compound	space group	method	E_above_hull [meV per atom]	cohesive energy Ec [eV atom⁻¹]	electronic density of states at the Fermi level N(EF) [per eV per atom]	unrenormalised electronic heat capacity coefficient [mJ/(mol K²)]	crystal density [g/cm³]	ΔEf with SOC [eV atom⁻¹]
CaPtAl2Si	I4mm	r²SCAN	0.0	4.79	0.26	3.05	5.70	-0.865